Calculated properties

trigonal GaPO4(0001)/trigonal CaMg2Bi2(0001) interface; r2SCAN+rVV10; shortest distance across 1.95 Å; interface dipole 1.88 eV
tetragonal MoO2(101)/tetragonal CdZnTe2(100) [zincblende (110)] interface; r2SCAN+rVV10; shortest distance across 2.35 Å; interface dipole -0.91 eV
P41212 SiO2(100) on R3m BaTiO3(11-20), fit 2; r2SCAN+rVV10; shortest distance across 1.60 Å
cubic LaPd3(111)/hexagonal InGaO3(0001) interface; r2SCAN+rVV10; shortest distance across 2.16 Å; interface dipole -1.14 eV